We ran PET-MAD-S 1.6 (machine-learned potential) on Cr3Si-type AlNb3 and found that its volume of the conventional unit cell is 140.1 Å³ and its number of formula units Z is 2.
We ran HSE12s on TiIr2Ga (I4/mmm) and found that its cell volume is 112.8 Å³ and its number of formula units Z is 2.
We ran r2SCAN meta-GGA on PtAgCu2 (Pmm2) and found that its unit cell volume (Z = 2) is 112.1 Å³.
When Al3C2N (Cm) is calculated with r2SCAN meta-GGA, the unit cell volume is 1597 Å³ and the number of atoms in the cell is 144.
When CuPt-ordered GaAlAs2 (R3m) is calculated with r2SCAN meta-GGA, the unit cell volume (hexagonal axes) is 275.1 Å³ and the number of atoms in the cell is 12.
We ran rVV10 on YInSe3 (Cm) and found that its conventional cell volume (10 atoms) is 296.0 Å³.
When CsGa7 (R-3m) is calculated with r2SCAN meta-GGA, the volume of the conventional unit cell (hexagonal axes) is 1104 Å³ and the number of formula units Z is 6.
When Ba2BiLaO6 (R-3) is calculated with HSE06 hybrid DFT, the unit-cell volume (hexagonal axes) is 506.4 Å³ and the number of atoms in the cell is 30.
We ran r2SCAN meta-GGA on BiSe6TlZr2 (R-3) and found that its unit cell volume (hexagonal axes, Z = 3) is 1004 Å³ and its volume per atom is 33.45 Å³.
When TaNbRu (Fmm2) is calculated with HISS, the unit cell volume is 195.6 Å³ and the number of formula units Z is 4.
We ran DFT (PBEsol) on GaIn2LuO6 (P-6m2) and found that its unit cell volume is 127.6 Å³, its number of formula units Z is 1 and its volume per atom is 12.76 Å³.
When B5MgY3 (R-3m) is calculated with r2SCAN meta-GGA, the unit cell volume (hexagonal axes, 54 atoms) is 783.5 Å³.